PET-OMat-S (machine-learned potential) run on rhombohedral tetraaluminium tricarbide, under uniaxial strain of -1.5% in the [11̄00] direction, other dimensions fixed finished: E_strain = 2.663 meV atom⁻¹, uniaxial normal stress (compression negative) = -4.940 GPa
r2SCAN+SOC run on Sr₂Sc₂B₄O₁₁ (#2), holes finished: S (900 K, doping 1e+18 cm⁻³) = 790 μV/K, S (900 K, doping 1e+19 cm⁻³) = 592 μV/K, S (900 K, doping 1e+20 cm⁻³) = 394 μV/K, S (900 K, doping 1e+21 cm⁻³) = 198 μV/K
PBEsol+SOC run on CoInAlSe₄ (cobalt indium aluminum selenide) (#82) finished: total magnetic moment per atom = 0.43 μB per atom
r2SCAN meta-GGA run on Zn4O3S (I-42m) finished: electric field gradient Vzz at Zn = 2.38 ×10²¹ V/m², Zn quadrupolar asymmetry parameter ηQ = 0.02, abs(CQ) for Zn = 7.01 MHz, highest Zn NQR frequency = 2.10 MHz, electric field gradient Vzz at S = 0.79 ×10²¹ V/m², S quadrupolar asymmetry parameter ηQ = 0.00
r2SCAN+rVV10 run on Tl2TeSe4 (C2/m) finished: calculated smallest direct band-gap energy Eg,dir = 0.59 eV, calculated Eg (with SOC) = 0.43 eV
r2SCAN+rVV10 run on bilayer with molybdenum diselenide on top of WSTe finished: interlayer adhesion energy = 18.1 meV/Å², interlayer spacing = 3.74 Å, interface dipole = 0.125 eV
HSE06 hybrid DFT run on Ba₂NbF₈ (barium niobium fluoride) (#8) finished: magnitude of the largest Nb magnetic moment within atomic spheres = 0.50 μB
HSE06 hybrid DFT run on MgSe2 (Pnnm) finished: calculated bandgap = 2.01 eV
r2SCAN meta-GGA run on Tl₂Cr₂VSe₆ (thallium chromium vanadium selenide) (#12) finished: D(EF) with spin-orbit interaction = 0.27 per eV per atom
r2SCAN meta-GGA run on Ti₄NiPt₃Ge₄ (titanium nickel platinum germanide) (#215) finished: conduction-band effective mass = 1.25 m₀
r2SCAN+rVV10 run on La-In-Bi compound LaIn₂Bi₃ (#65) finished: hyperbolic bandwidth = 0.00 eV, interband ε2 averaged over 800–2500 nm = 72
r2SCAN meta-GGA run on CsRh₂As₂ (cesium rhodium arsenide) (#139) finished: B0 = 52 GPa
r2SCAN meta-GGA run on Zr₆AlTe₂ (zirconium aluminum telluride) (#189) finished: Δa/a0 in percent at a ΔV/V0 of 1% = 0.29, percentage change in lattice constant c for a volume change of 1% = 0.42
r2SCAN meta-GGA run on Ta-Re-Os-Al compound TaReOsAl (#216), (2 2 1) surface plane finished: surface energy = 3.26 J/m^2
r2SCAN+rVV10 with HSE06 band edges run on indium niobate (010) [P2/c]/manganese(II) fluoride (100) [P4₂/mnm] heterointerface finished: VBM of the film relative to the substrate = -0.990 eV, CBM of the film relative to the substrate = -0.938 eV
r2SCAN meta-GGA run on Sc₂HfIr₃Ge₃ (scandium hafnium iridium germanide) (#38) finished: imaginary part of the dielectric constant due to interband transitions at 0.5 eV = 23, imaginary part of the dielectric constant due to interband transitions at 0.75 eV = 20, imaginary part of the dielectric constant due to interband transitions at 1 eV = 17, imaginary part of the dielectric constant due to interband transitions at 1.25 eV = 16, imaginary part of the dielectric constant due to interband transitions at 1.5 eV = 15, imaginary part of the dielectric constant due to interband transitions at 2 eV = 18
HSE03 run on Mn-Fe-Sn compound Mn₂FeSn (#216) finished: atomic volume = 17.0 Å3/atom
r2SCAN meta-GGA run on La₂VPt₃Si₄ (lanthanum vanadium platinum silicide) (#115) finished: electric field gradient Vzz at La = 3.58 ×10²¹ V/m², La quadrupolar asymmetry parameter ηQ = 0.24, abs(CQ) for La = 17.8 MHz, highest La NQR frequency = 3.79 MHz, V quadrupolar asymmetry parameter ηQ = 0.00
rev-vdW-DF2 run on Ru-Rh compound Ru₃Rh (#187) finished: DOS near EF (about ±0.4 eV) = 0.959 states/eV per atom
r2SCAN+U run on Y₂MnCrO₆ (yttrium manganese chromium oxide) (#14) finished: energy above the convex hull = 26 meV atom⁻¹, mass density = 5.69 g/cm3
rigid-ion Morse (force field) run on rutile germanium(IV) oxide, sheared by +2.25% between the [001] and [110] axes finished: lowest Γ-point phonon frequency excluding acoustic modes (imaginary reported as negative) = 215.0 cm-1
HSE06 hybrid DFT run on pyrite-type silicon diphosphide finished: DOS near EF (about ±0.4 eV) = 0.079 states/eV per atom
DFT-LDA run on SnHfS₂Te₂ (#164), I at the S position (I_S), site fraction 1/8 (remark: doubtful: it includes the strain energy of another functional's geometry) finished: substitution energy = 0.32 eV
r2SCAN meta-GGA run on NbV₂Si₆ (niobium vanadium silicide) (#21) (remark: without LO-TO splitting) finished: highest optical phonon frequency at Γ = 436 cm-1